formula  space group  method  result
NiRh₄Pd  No. 123  r2SCAN  μ_0M 0.48 T; spin polarization P at the Fermi energy 12 %
brownmillerite Ca₂MnGaO₅  No. 46  r²SCAN+U  μ_0M 0.42 T; spin polarization P at the Fermi energy 100 %
MgFe₂  No. 194  r2SCAN  μ_0M 1.33 T; spin polarization P at the Fermi energy -21 %
NiPd₅Zn₂  No. 55  r2SCAN  μ_0M 0.17 T; spin polarization P at the Fermi energy -40 %
CuFeAlO₄  No. 91  r²SCAN+U  μ_0M 0.67 T
In₂PaBr₄Cl₂  No. 12  r²SCAN+rVV10  μ_0M 0.039 T
TaNb₂VSe₈  No. 160  r²SCAN+rVV10  μ_0M 0.16 T; spin polarization P at the Fermi energy -42 %
RbCu2OsCl8  P-1  r²SCAN+U+rVV10  μ_0M 0.12 T; spin polarization P at the Fermi energy -100 %